{"formula": "CoSi2 (111) [Fm-3m] on top of MgO2H2 (0001) [P-3m1]", "xc": "r2SCAN+rVV10", "d_min (film–substrate) [angstrom]": 2.54, "interfacial dipole energy [eV]": 0.858}
{"formula": "Cu3NbS4 (110) [P-43m] on top of BN (110) [F-43m]", "xc": "r2SCAN+rVV10", "d_min (film–substrate) [angstrom]": 1.92}
{"formula": "Ca (111) [Fm-3m] on top of K2PtS2 (011) [Immm]", "xc": "r2SCAN+rVV10", "d_min (film–substrate) [angstrom]": 2.73, "interfacial dipole energy [eV]": 1.31}
{"formula": "R-3m Y2C(0001) on Fm-3m Na2Te(111)", "xc": "r2SCAN+rVV10", "d_min (film–substrate) [angstrom]": 3.27, "interfacial dipole energy [eV]": 2.47}
{"formula": "Ru5Si3 (110) [Pbam] on top of PbTe (110) [Fm-3m]", "xc": "r2SCAN+rVV10", "d_min (film–substrate) [angstrom]": 2.59}
{"formula": "NiAl (110) [Pm-3m] on top of Al2O3 (01-12) [R-3c], fit 2", "xc": "r2SCAN+rVV10", "d_min (film–substrate) [angstrom]": 1.87, "interfacial dipole energy [eV]": 1.18}
{"formula": "TiSi2 (010) [Cmcm] on top of MgTe2 (100) [Pa-3]", "xc": "r2SCAN+rVV10", "d_min (film–substrate) [angstrom]": 2.61, "interfacial dipole energy [eV]": -0.18}
{"formula": "Os (0001) [P6_3/mmc] on top of K2HgO2 (110) [I4/mmm]", "xc": "r2SCAN+rVV10", "d_min (film–substrate) [angstrom]": 1.86, "interfacial dipole energy [eV]": 3.25}
{"formula": "NbN (10-10) [P-6m2] on top of CuAlTe2 (110) [I-42d]", "xc": "r2SCAN+rVV10", "d_min (film–substrate) [angstrom]": 1.90, "interfacial dipole energy [eV]": 0.70}
{"formula": "MoSi2 (101) [I4/mmm] on top of CaMg2Bi2 (0001) [P-3m1]", "xc": "r2SCAN+rVV10", "d_min (film–substrate) [angstrom]": 2.78}
{"formula": "Ni3P (110) [I-4] on top of Si (110) [Fd-3m]", "xc": "r2SCAN+rVV10", "d_min (film–substrate) [angstrom]": 2.22, "interfacial dipole energy [eV]": -0.0681}
{"formula": "Hf (0001) [P6_3/mmc] on top of YOF (0001) [R-3m]", "xc": "r2SCAN+rVV10", "d_min (film–substrate) [angstrom]": 2.20, "interfacial dipole energy [eV]": 1.94}
{"formula": "In (101) [I4/mmm] on top of Mg4Nb2O9 (0001) [P-3c1]", "xc": "r2SCAN+rVV10", "d_min (film–substrate) [angstrom]": 2.38, "interfacial dipole energy [eV]": 0.886}
{"formula": "Ta2Se3 (10-1) [P2_1/m] on top of Bi2S3 (100) [Pnma]", "xc": "r2SCAN+rVV10", "d_min (film–substrate) [angstrom]": 2.83}
{"formula": "YP (100) [Fm-3m] on top of AlInP2 (001) [P-4m2] [zincblende (100)]", "xc": "r2SCAN+rVV10", "d_min (film–substrate) [angstrom]": 2.93, "interfacial dipole energy [eV]": -0.73}
{"formula": "BaAg5 (0001) [P6/mmm] on top of SrCO3 (001) [Pnma]", "xc": "r2SCAN+rVV10", "d_min (film–substrate) [angstrom]": 2.65, "interfacial dipole energy [eV]": 1.96}
{"formula": "TmMg (110) [Pm-3m] on top of BaNb2O6 (010) [C222_1]", "xc": "r2SCAN+rVV10", "d_min (film–substrate) [angstrom]": 2.12, "interfacial dipole energy [eV]": 0.03}
{"formula": "P-3m1 MgCl2(0001) on Imm2 SrSi6N8(110), fit 2", "xc": "r2SCAN+rVV10", "d_min (film–substrate) [angstrom]": 3.01}
{"formula": "Ta4N5 (100) [I4/m] on top of RbSmSe2 (11-20) [R-3m]", "xc": "r2SCAN+rVV10", "d_min (film–substrate) [angstrom]": 2.37, "interfacial dipole energy [eV]": 0.886}
{"formula": "PtSb (10-10) [P6_3/mmc] on top of KHoS2 (10-14) [R-3m]", "xc": "r2SCAN+rVV10", "d_min (film–substrate) [angstrom]": 2.52, "interfacial dipole energy [eV]": 1.13}
{"formula": "Nb3B2 (100) [P4/mbm] on top of KAs (001) [P2_12_12_1]", "xc": "r2SCAN+rVV10", "d_min (film–substrate) [angstrom]": 2.18, "interfacial dipole energy [eV]": 2.23}
{"formula": "P-3m1 Ag2F(01-11) on Fm-3m NaH(100)", "xc": "r2SCAN+rVV10", "d_min (film–substrate) [angstrom]": 1.82, "interfacial dipole energy [eV]": 1.80}
{"formula": "I41md NbP(001) on I4/m Nb5Te4(100), fit 2", "xc": "r2SCAN+rVV10", "d_min (film–substrate) [angstrom]": 2.66}
{"formula": "P63/mmc CuS(0001) on Fm-3m TaN(100), fit 2", "xc": "r2SCAN+rVV10", "d_min (film–substrate) [angstrom]": 2.10}
{"formula": "IrGe (101) [Pnma] on top of BeO (10-10) [P6_3mc]", "xc": "r2SCAN+rVV10", "d_min (film–substrate) [angstrom]": 2.00, "interfacial dipole energy [eV]": 1.03}
{"formula": "Nb6C5 (11-1) [C2/m] on top of 4H SiC (10-10)", "xc": "r2SCAN+rVV10", "d_min (film–substrate) [angstrom]": 1.98, "interfacial dipole energy [eV]": -1.12}
{"formula": "C (111) [Fd-3m] on top of SrMg2Bi2 (10-11) [P-3m1]", "xc": "r2SCAN+rVV10", "d_min (film–substrate) [angstrom]": 2.28}
{"formula": "WN (0001) [P-6m2] on top of Ag2ZnSiS4 (010) [Pc]", "xc": "r2SCAN+rVV10", "d_min (film–substrate) [angstrom]": 2.33, "interfacial dipole energy [eV]": 0.762}
{"formula": "CuS (0001) [P6_3/mmc] on top of CuTe (001) [Pmmn]", "xc": "r2SCAN+rVV10", "d_min (film–substrate) [angstrom]": 2.65}
{"formula": "R-3m PtCoO2(0001) on Pm-3m Rb3AuO(110)", "xc": "r2SCAN+rVV10", "d_min (film–substrate) [angstrom]": 2.66, "interfacial dipole energy [eV]": 6.17}
{"formula": "YbHg (110) [Pm-3m] on top of La2Zr2O7 (110) [Fd-3m]", "xc": "r2SCAN+rVV10", "d_min (film–substrate) [angstrom]": 2.21, "interfacial dipole energy [eV]": 0.99}
{"formula": "Ir (110) [Fm-3m] on top of Sr3BiN (110) [Pm-3m]", "xc": "r2SCAN+rVV10", "d_min (film–substrate) [angstrom]": 1.86, "interfacial dipole energy [eV]": 3.82}